r2SCAN+rVV10 with HSE06 band edges predicts that P6₃/mmc indium monoselenide (0001) covered by Cmcm zirconium pentatelluride (010) (remark: this method failed a lab check: a barrier's change between two metals on one substrate) has an n-type Schottky barrier of 0.10 eV and a p-type Schottky barrier of 1.02 eV. r2SCAN with HSE06 band edges gives O-site C in Ag₂O₃ (space group Fdd2) (site multiplicity 16, Wyckoff letter b, coordinates 0.02, 0.33, 0.12) an unpaired-spin count for q = +2 of 0.00, an unpaired-spin count for q = +1 of 1, an unpaired-spin count for q = 0 of 0.00 and an unpaired-spin count for q = -1 of 1. r2SCAN gives CaMg₅As₄ (space group P3̄m1) a bulk modulus B0 of 57 GPa. r2SCAN predicts that La3As2O7Cl (space group P42/mnm) has an ab-plane effective electron mass of 0.98 m_e and an effective mass of electrons along the crystallographic c axis of 1.9 m_e. r2SCAN+rVV10 with HSE06 band edges gives a vacant Nb site in Nb₂SiTe₄ (space group P2₁/c) (on the 4e position, fractional coordinates 0.35, 0.71, 0.25) an acceptor ionization energy (0/1-) of 0.04 eV and a charge-state transition level (0/1-) under the CBM of 0.33 eV. HSE06 predicts that B₈P₆SbAs (space group Amm2) (uniaxially strained by -3.6% along [001], zero transverse strain) has a calculated band gap of 1.30 eV. LDA predicts that Fe6InSb (space group P4/mmm) (+1.2% biaxial strain in the (001) plane) has a net magnetic moment μ of 1.58 μB per atom. PBEsol gives Nb₂W₅ (space group R3̄m) (remark: without LO-TO splitting) a top zone-centre optical mode of 244 cm⁻¹. r2SCAN+rVV10 gives LaInSe₂ (space group R3̄m) an electron DOS mass mde of 2.5 m_e, a CB effective density of states at 300 K of 1e+20 cm⁻³, an energy separation between the two lowest conduction bands of 0.34 eV, a hole mass of 0.32 m_e, a valence-band density-of-states effective mass of 0.32 m_e and an effective density of states for holes at T = 300 K of 4.6e+18 cm⁻³. r2SCAN gives Cs₃K₂AgSb₂ (space group R3̄m) a calculated band gap of 1.52 eV. SCAN predicts that Hf₂GaN (space group R3m) (external pressure of 10 GPa) has a mean density of states in a window of roughly ±0.2 eV centred on EF of 0.312 states/eV per atom and an average Fermi velocity of 5.631 10⁵ m/s. r2SCAN gives BaSc₂Si₃O₁₀ (100) (space group P2₁/m) (outermost layer 2 O, subsurface O) a surface energy of 1.12 J/m^2. r2SCAN+rVV10 gives P6/mmm hafnium diboride (0001) with a P6₄22 tantalum disilicide (0001) overlayer an interfacial work of separation of 4.91 J/m^2, a shortest film–substrate distance of 2.60 angstrom and a junction contact potential of -0.48 eV. PBEsol predicts that Sc₂ON (space group I4₁/amd) has a crystal density of 4.56 g/cm³, a formation energy with respect to competing phases of -7 meV per atom and a DOS at EF of 0.26 per eV per atom. vdW-DF-cx gives Mg-site Ag (next to 6 Mg, 4 Sr and 2 Zn) in SrMg₄Zn (space group Pmma) (site fraction 1/16) a mean density of states in a window of roughly ±0.4 eV centred on EF of 0.499 states/eV per atom. HSE06 + SOC gives Hf₂TiNi₂Pd₂As₄ (space group Pm) an undoped conductivity-to-relaxation-time ratio in the third most conductive principal direction at 300 K of 7.3 ×10¹⁸ per Ω m s, an undoped conductivity-to-relaxation-time ratio in the third most conductive principal direction at 600 K of 8.9 ×10¹⁸ per Ω m s and an undoped conductivity-to-relaxation-time ratio in the third most conductive principal direction at 900 K of 11 ×10¹⁸ per Ω m s. HLE16 gives beta-Co₂As₂O₇ (110) (14.9 Å thick layer) a largest local spin magnetic moment μ_spin of 2.653 Bohr magnetons. r2SCAN predicts that Ti₂Ta₂NbC₅ (space group R3m) has a Fermi-level density of states of 0.29 per eV per atom. r2SCAN predicts that Rb₂SnTe₄ (space group Pnma) has an enthalpy of formation of -0.73 eV atom⁻¹. r2SCAN predicts that RuV3S6 (space group P6322) (remark: metallic, and in good metals electrons carry most of the heat) has a bulk-to-shear modulus ratio of 1.04, a longitudinal elastic wave velocity (vl) of 6.26 km s⁻¹, a S-wave velocity VS of 4.06 km s⁻¹, a Debye velocity of 4.46 km s⁻¹, a Debye characteristic temperature of 528 K and an amorphous limit of the lattice thermal conductivity of 1.3 W m-1 K-1. HSE06 predicts that Am(NO₃)(SO₄)·3H₂O (space group P2₁/m) has a calculated band gap of 3.51 eV. r2SCAN gives Sr3Pd2Pt7 (space group R-3m) an enthalpy of formation of -0.78 eV atom⁻¹. r2SCAN predicts that CaRhIn₄ (space group Cmcm) has a plasma energy ħω_p of 4.65 eV, a root-mean-square Fermi velocity of 6.81 ×10⁵ m/s, a λ × ρ0 of 16.3 ×10⁻¹⁶ Ω m², a ħω_p,min of 4.01 eV, a ħω_p (max) of 5.65 eV and a resistivity scaling figure of merit ρλ for the best axis of 11.1 ×10⁻¹⁶ Ω m². PBEsol predicts that ordered CdS₀.₈Te₀.₂ (space group I4̄) has an enthalpy of formation of -0.58 eV atom⁻¹.